Calculated properties

Crystal  Space group  Case  Method  r2SCAN+G0W0 band gap [eV]  Minimum direct quasiparticle gap within a single spin channel (G_0W_0, r²SCAN starting point) [eV]  CBM spin splitting (G0W0, r²SCAN starting point) [eV]  VBM spin splitting from G0W0 with an r2SCAN starting point [eV]
NiTeO4  No. 14  start: r²SCAN  G₀W₀@r²SCAN  2.23  2.23  0.00  0.00
Mg2VO3  No. 164  start: r²SCAN  G₀W₀@r²SCAN  2.92  3.18  0.00  0.00